DFT results

Task: estimate the r2SCAN meta-GGA result for MnPd3Au6 (No. 2).
Answer: closest Pd–Au contact distance 2.79 Å, closest Mn–Pd contact distance 2.80 Å and shortest Au–Au distance 2.82 Å

Task: estimate the DD-RSH-CAM result for a K dopant on a Ba site in benitoite-type BaSnSi3O9 (remark: further charges may be stable).
Answer: transition level ε(0/−) measured from the VBM 2.42 eV and transition level ε(0/−) measured down from the CBM 5.90 eV

Q: What does HSE06 + spin-orbit coupling give for electrons in half-Heusler YPdSb (F-43m)?
A: The maximum PF/τ at 300 K is 22 ×10¹⁰ W/(m K² s), the maximum PF/τ at 600 K is 53 ×10¹⁰ W/(m K² s) and the maximum PF/τ at 900 K is 88 ×10¹⁰ W/(m K² s).

Task: estimate the r2SCAN with HSE06 band edges result for Al on La's site in La3AlO6 (Cmc21) (site 8b at 0.19 0.39 0.04).
Answer: unpaired-spin count for q = +2 0.00, unpaired-spin count for q = 0 0.00, unpaired-spin count for q = -1 1 and unpaired-spin count for q = -2 0.00

Task: estimate the r2SCAN meta-GGA result for a (110) slab of Nd2Rh4In3 (No. 12) (remark: perhaps lowered by a distortion).
Answer: surface energy γ 1.02 J/m²

Task: estimate the r2SCAN+rVV10 with HSE06 band edges result for O vacancy in Rb2(OH)Br (P21/m) (in the growth that favours it most) (remark: further charges may be stable).
Answer: formation energy (EF = Eg/2) 0.33 eV

Q: What does r2SCAN meta-GGA give for Pt12Sn3Bi (No. 123)?
A: The ε2^inter(3 eV) is 20 and the ε2^inter(5 eV) is 8.6.

Q: What does r2SCAN+rVV10 give for Cs3Au3Bi2 (No. 166)?
A: The conduction-band effective mass is 0.38 m_e.

Q: What does r2SCAN meta-GGA give for CaZn2N2 (P-3m1)?
A: The incompressibility is 135 GPa.

Q: What does WC give for Hf2TiRh3Ni2B (No. 38) (remark: doubtful: it includes the strain energy of another functional's geometry)?
A: The energy of mixing ΔE_mix (reference states: Hf3Rh3Ni2B and Ti3Rh3Ni2B, both in space group P-62m) is 12.53 meV per atom.

Q: What does r2SCAN+U give for Ag3Ni(PO4)2 (No. 12) (remark: elastically unstable)?
A: The C11 is 209 GPa, the C12 is 78.0 GPa, the C13 is 112 GPa, the C22 is 159 GPa, the C23 is 69.2 GPa and the C33 is 192 GPa.

Q: What does r2SCAN+rVV10+SOC give for Rb2TlInBr4 (No. 10)?
A: The E_form is -1.51 eV/atom.

Q: What does r2SCAN meta-GGA give for K3CdZn2F9 (P-3m1)?
A: The closest Zn–F contact distance is 2.01 Å, the closest Cd–F contact distance is 2.19 Å and the closest K–F contact distance is 2.91 Å.

Task: estimate the HSE06 + spin-orbit coupling result for electrons in MgBe2S3 (Cc).
Answer: Seebeck coefficient at 900 K and a carrier concentration of 1e+18 cm⁻³ -552 uV/K, Seebeck coefficient at 900 K and a carrier concentration of 1e+19 cm⁻³ -357 uV/K and Seebeck coefficient at 900 K and a carrier concentration of 1e+20 cm⁻³ -190 uV/K

Task: estimate the r2SCAN meta-GGA result for V2Co2GaSb (No. 122) (evaluated at temperature T = 600 K).
Answer: phonon frequency below which 50% of the heat is carried 74 1/cm and phonon frequency below which 90% of the heat is carried 162 1/cm

Q: What does r2SCAN+rVV10 give for amorphous Si29Se40Te31 (remark: a learned potential made the glass)?
A: The mass density (ρ) is 3.82 g/cc.